Computed values

- Mn2FeMoO6 in P1: r2SCAN+U density 5.38 g/cm³, energy above competing phases 68 meV/atom
- Y<sub>3</sub>SiTe<sub>2</sub> in C2/m: r2SCAN+rVV10 density 5.48 g/cm³, energy above competing phases 58 meV/atom, cohesive energy 5.21 eV/atom, states at Fermi level 0.33 per eV per atom
- HfTe in P63mc: r2SCAN density 9.160 g/cm³, mean distance to the nearest neighbour 2.832 Å, lattice constant a 3.685 Å, lattice constant c 9.438 Å, shortest distance from Hf to another atom 2.832 Å
- Cu2ZnGeTe4 in Fmm2: r2SCAN density 5.915 g/cm³, mean distance to the nearest neighbour 2.580 Å [experimental value: Cu2ZnGeTe4 (stannite, I-42m): density = 6.067 g/cm³ (300 K, X-ray)]
- indium sulfide (InS<sub>2</sub>) in P-3m1: PBEsol density 4.912 g/cm³, mean distance to the nearest neighbour 2.615 Å, lattice constant a 3.813 Å, lattice constant c 4.805 Å, mean distance from the S site to its 6 nearest neighbours 2.788 Å
- NaLi2Ca3Mg3SbAs2Te3 in P31m: r2SCAN density 3.70 g/cm³, cohesive energy 3.26 eV/atom
- lanthanum iridium germanide (LaIr<sub>3</sub>Ge<sub>2</sub>) in P6/mmm: r2SCAN density 13.45 g/cm³, energy above competing phases 8 meV/atom, cohesive energy 6.22 eV/atom, states at Fermi level 0.22 per eV per atom
- Na2Cr2O7 in P-1: r2SCAN density 2.85 g/cm³, energy above competing phases -13 meV/atom, cohesive energy 4.58 eV/atom [experimental value: density = 2.52 g/cm³ (286 K), cohesive energy = 4730.6 kJ/mol (enthalpy of atomisation at 298 K)]
- ZrTi2Co in Cmcm: PBEsol density 6.26 g/cm³, energy above competing phases 13 meV/atom, states at Fermi level 1.24 per eV per atom
- MgPtCuPb in F-43m: r2SCAN density 11.51 g/cm³, mean distance to the nearest neighbour 2.842 Å, lattice constant a 6.563 Å, mean distance from the Pb site to its 8 nearest neighbours 2.842 Å
- CsCO<sub>2</sub>F in P2<sub>1</sub>/m: r2SCAN density 2.99 g/cm³, energy above competing phases 2 meV/atom, cohesive energy 4.93 eV/atom
- neodymium copper oxide (NdCuO<sub>3</sub>) in Imma: r2SCAN+U density 7.57 g/cm³, energy above competing phases 39 meV/atom
- SrMgVP<sub>2</sub>O<sub>8</sub> in P-1: r2SCAN+U density 3.74 g/cm³, energy above competing phases 19 meV/atom
- Hf<sub>2</sub>Mg<sub>2</sub>Te<sub>4</sub>IBr<sub>3</sub> in P3m1: r2SCAN+D4 density 5.79 g/cm³, energy above competing phases 16 meV/atom, states at Fermi level 0.08 per eV per atom
- gallium aluminum nitride (GaAl<sub>4</sub>N<sub>5</sub>) in P3m1: r2SCAN density 3.88 g/cm³, energy above competing phases 4 meV/atom, cohesive energy 5.55 eV/atom
- CaPtTl2 in Cmcm: r2SCAN density 11.13 g/cm³, energy above competing phases 31 meV/atom, cohesive energy 3.50 eV/atom, states at Fermi level 0.41 per eV per atom
- BiLiTe<sub>2</sub>O<sub>8</sub> in C2/c: r2SCAN density 6.91 g/cm³, energy above competing phases 36 meV/atom, cohesive energy 3.83 eV/atom
- nickel iron oxide (NiFe<sub>5</sub>O<sub>8</sub>) in C2/m: r2SCAN+U density 5.23 g/cm³
- platinum silicide (Pt<sub>2</sub>Si<sub>3</sub>) in P-3m1: PBEsol density 9.973 g/cm³, mean distance to the nearest neighbour 2.469 Å, lattice constant a 3.969 Å, lattice constant c 5.792 Å, mean distance from the Si site to its first shell of neighbours 2.761 Å
- NbTeS<sub>4</sub> in P2<sub>1</sub>/c: vdW-DF3-opt2 density 3.88 g/cm³, energy above competing phases 88 meV/atom, states at Fermi level 0.22 per eV per atom
- Cs<sub>4</sub>BaAu<sub>6</sub> intermetallic in R-3c: r2SCAN density 6.72 g/cm³, energy above competing phases 116 meV/atom, cohesive energy 2.67 eV/atom
- spinel CdEr<sub>2</sub>S<sub>4</sub>: r2SCAN density 5.51 g/cm³, energy above competing phases -13 meV/atom [experimental value: density = 5.47 g/cm³ (spinel, X-ray density)]
- calcium chloride (CaCl<sub>2</sub>) in Fm-3m: r2SCAN density 2.449 g/cm³, mean distance to the nearest neighbour 2.902 Å, lattice constant a 6.702 Å, shortest distance from Ca to another atom 2.902 Å [experimental value: CaCl2 (Pnnm): density = 2.15 g/cm³ (given as specific gravity)]
- ScTiCr4 in I-4m2: r2SCAN density 5.35 g/cm³